Calculated properties

formula; space group; method; result
Sc4Se3N; Pm-3m; PBEsol; unit cell volume (Z = 1) 141.0 Å³
MnFeGe; P-3m1; r²SCAN+rVV10; unit cell volume (6 atoms) 77.28 Å³
Ta2NbC3; C2/m; r²SCAN; "unit cell volume 268.4 Å³; number of formula units Z 4"
CaRh3GaGe; P-6m2; HSE06; unit cell volume (Z = 1) 102.4 Å³
GaAl3As3Sb; Ima2; LAK; "unit cell volume 811.4 Å³; number of atoms in the cell 32"
Co2PBr; P-6m2; PET-OMat-S (machine-learned potential); "unit cell volume (Z = 1) 57.65 Å³; volume per atom 14.41 Å³"
Li3Bi; P6_3/mmc; r²SCAN; "unit cell volume 158.9 Å³; number of formula units Z 2; volume per atom 19.86 Å³"
SrCuBi; P-6m2; PET-MAD-S 1.6 (machine-learned potential); "unit cell volume (3 atoms) 83.91 Å³; volume per atom 27.97 Å³"
NiFeS4; P2_1/c; r²SCAN; "unit cell volume 170.2 Å³; number of formula units Z 2"
Co3RhPt2Al8; Cm; PBEsol; unit cell volume (28 atoms) 384.4 Å³
Cs2RuF2I2Br2; Fmmm; r²SCAN; "unit cell volume 1281 Å³; number of atoms in the cell 36"
Ag2Al3; P-3m1; PBEsol; unit cell volume (5 atoms) 87.59 Å³
Ni7PdSi8; P-1; r²SCAN; "unit cell volume 393.3 Å³; number of atoms in the cell 32"
HgZnSe2; P3m1; Stillinger-Weber (force field); "unit cell volume 101.1 Å³; number of atoms in the cell 4"
LuN; Fm-3m; vdW-DF3-opt2; "unit cell volume 105.8 Å³; number of atoms in the cell 8"
ordered Ga0.5Al0.5N; Pmc2_1; MACE-MPA-0 (machine-learned potential); unit cell volume (8 atoms) 89.47 Å³
Ga3AlN2P2; Cm; LDA; "unit cell volume 239.0 Å³; number of atoms in the cell 16; volume per atom 14.94 Å³"
W2MoS6; Cm; PBE+D3(BJ); unit cell volume (18 atoms) 312.0 Å³
GaSbO4; P-42_1m; r²SCAN+rVV10; "unit cell volume (12 atoms) 128.3 Å³; volume per atom 10.69 Å³"
Mn5Si3-type Y5Si3; -; r²SCAN; "unit cell volume 396.2 Å³; number of atoms in the cell 16"
Ti5WMn4; P4/mmm; MACE-MPA-0 (machine-learned potential); unit cell volume (10 atoms) 138.2 Å³
cubic HgF2; -; SCAN; unit cell volume (12 atoms) 170.7 Å³
Nb2S3Te; P3m1; PBE+D3(BJ); "unit cell volume 121.1 Å³; number of formula units Z 1"
Mg2Pt3O8; R-3m; SevenNet-l3i5 (machine-learned potential); unit cell volume (hexagonal axes, Z = 3) 474.2 Å³